First-principles data

| formula | symmetry | system | method | result |
|---|---|---|---|---|
| V2CSn MAX phase | P63/mmc | - | SOGGA11 | lowest zone-center optical phonon frequency (negative if imaginary) 65.59 1/cm |
| In3BN2P2 | Pm | on the lattice of Ga3BN2P2 | rSCAN | N(E) within ~0.2 eV of EF 0.045 states/eV per atom |
| InAl31Ge16Te16 | P2 | - | HSEsol | atomic volume 26.4 A^3/atom |
| CoNi2 | I4/mmm | +1% biaxial strain in the (001) plane, other dimensions held | r2SCAN | mean nearest-neighbour (NN) spacing 2.471 Å; shortest Ni–neighbor distance in the first coordination shell 2.471 Å; maximum first-shell bond length around nickel 2.491 Å |
| Au2CuGa | Amm2 | - | r2SCAN | interband ε2 at 3 eV 11; interband ε2 at 5 eV 5.2 |
| Os12Ir5B17 | P-6m2 | - | r2SCAN | heat of formation -0.24 eV/atom |
| Y3Ru2Au | P4/mmm | +1.5% uniaxial strain along [100] | r2SCAN | atomic volume 20.8 A^3/atom |
| ScTaF8 | P2_1 | - | r2SCAN+rVV10 | theoretical density 5.38 g/cc; cohesive energy per atom 5.77 eV/atom |
| B4P2AsSb | P3m1 | - | r2SCAN | elastic modulus C33 396.6 GPa; elastic modulus C44 108.7 GPa; Poisson's ratio (Voigt–Reuss–Hill average) 0.140; empirically predicted hardness HV 20.12 GPa; longitudinal wave velocity of the polycrystalline aggregate 8.356 km/s; polycrystalline shear wave velocity 5.406 km/s |
| Cs4TlCa3F12 | Im-3m | - | r2SCAN | computed SOC-corrected band gap 0.56 eV |
| Co6ZnAs4 | P-6m2 | - | r2SCAN | occupation n_4p per As atom 3.8; band center ε_4p − EF of occupied As states -5.13 eV |
| ScAuAl4Ge2 | R-3m | - | r2SCAN | ωp 4.00 eV; rms electron group velocity at EF 7.39 ×10⁵ m/s; λ × ρ0 23.5 ×10⁻¹⁶ Ω m²; smallest principal plasma frequency 2.18 eV; largest intraband plasma frequency 4.65 eV; ρλ product along the best axis 17.2 ×10⁻¹⁶ Ω m² |